crystal  symmetry  method  reflectance at a wavelength of 450 nm [%]  reflectance at a wavelength of 550 nm [%]  reflectance at a wavelength of 633 nm [%]  reflectance at a wavelength of 650 nm [%]
Sr-Y-Mg compound SrYMg4  F-43m, #216  r²SCAN  49  41  69  71
Sr-Ag-Ga compound Sr2Ag2Ga  C2/m, #12  r²SCAN  59  60  60  60
Sr-Au-Sn compound Sr2Au6Sn3  P-62m, #189  r²SCAN  47  56  58  59
La-Ni-Ga-Al compound LaNiGa2Al4  P4/mmm, #123  r²SCAN  53  51  51  51
Ti-Nb-Ni compound Ti2NbNi  P4/mmm, #123  r²SCAN  52  56  63  64
SrNiSb  C2/m  r2SCAN+rVV10  34  38  43  43
Ag-Zn-Ga compound Ag3ZnGa6  P-3m1, #164  r²SCAN  82  82  83  82
ThRh3  Pm-3m  r²SCAN  17  69  72  73
HfRh2Si2 (hafnium rhodium silicide)  I4/mmm, #139  r²SCAN  44  53  59  60
Y-Cu-Ag-Al compound YCuAgAl  F-43m, #216  r²SCAN  46  57  47  48
La2Pt4Ga5  Fmmm  r²SCAN  44  51  49  48
Ta-Cu-Be compound Ta6Cu8Be15  Fm-3m, #225  r²SCAN  51  57  58  59
Ba2CuAu4Ga3  P-4m2  r²SCAN  59  64  64  63
AuSn3Se2 (gold tin selenide)  I4/mmm, #139  r2SCAN+rVV10  58  64  65  65
Pt4CuZn8  Pmm2  r²SCAN  52  62  64  64
SrAg2Sb2 (strontium silver antimonide)  P4/nmm, #129  r2SCAN+rVV10  44  37  32  30
Ti5Ga4  P63/mcm  r²SCAN  48  49  52  53
Cu6InGe (copper indium germanide)  Pmm2, #25  r²SCAN  58  49  59  65
BaRh2P2 (barium rhodium phosphide)  C2/c, #15  r²SCAN  41  45  48  49
Zn-Al-Sn compound Zn11AlSn  C2/m, #12  r²SCAN  87  87  87  87
BaAgCd2  Cmcm  r²SCAN  59  55  57  57
Sc-Pd-In compound ScPd14In  P4/mmm, #123  r²SCAN  58  60  65  66
Ti-Ta compound TiTa3  P4/mmm, #123  r²SCAN  41  35  58  63
YTaN2 (yttrium tantalum nitride)  P6_3/mmc, #194  r²SCAN  52  47  48  48
La-Ag-Al compound La8Ag2Al  C2/m, #12  r²SCAN  62  67  67  67
La4Au3Ga  Pmm2  r²SCAN  48  59  60  59
Y-Ru-Sn compound Y2RuSn2  Ibam, #72  r²SCAN  43  46  47  48
NbIrAuZn  P4mm  r²SCAN  53  58  55  55
Ti-Ni-Au compound TiNi2Au  Pmmn, #59  r²SCAN  63  56  58  57
Ni5AsSe2  I4/mmm, #139  r2SCAN+rVV10  45  62  64  64
CuPt4Se8  F-43m  r²SCAN  49  46  42  42
AlTeS2  R-3m, #166  r²SCAN  24  48  52  51